Computed values

Ba2ZnPuS5 (Cmc21) by r2SCAN+rVV10 => average QTAIM charge of Ba 1.49 e, average QTAIM charge of Zn 0.90 e, average QTAIM charge of Pu 1.94 e, average QTAIM charge of S -1.16 e
La2B4O9 (P-1, no. 2), holes by HSE06+SOC (remark: The holes are so heavy that they may hop rather than move in bands, which the calculation assumes) => Seebeck coefficient (1e+18 cm⁻³ doping, 900 K) 830 μV/K, Seebeck coefficient (1e+19 cm⁻³ doping, 900 K) 631 μV/K, Seebeck coefficient (1e+20 cm⁻³ doping, 900 K) 433 μV/K, Seebeck coefficient (1e+21 cm⁻³ doping, 900 K) 237 μV/K
Bi2ZnSnO8 (C2/c, no. 15) by r²SCAN => theoretical density 8.18 g/cm³, E_compound − E_competing phases 65 meV/atom, cohesive energy per atom 3.90 eV/atom
TiCoP (Pnma) by r²SCAN => interband imaginary permittivity ε″ at 3 eV 16, interband imaginary permittivity ε″ at 5 eV 8.8